Calculated properties

Compound & Space group & Functional & Reflectance dip wavelength [nm] & Minimum reflectance of the dip [%] \\
\hline
Cu3 Pt4 Ti2 & C2/m & DFT (r2SCAN) & 490 & 53 \\
CsTl2Br4 & Cmcm & r²SCAN+rVV10 & 450 & 8 \\
Pd2 Sc3 Zn7 & R$\bar{3}$m & DFT (r2SCAN) & 480 & 41 \\
NiV2Se6 & C2/m & r²SCAN+rVV10 & 570 & 40 \\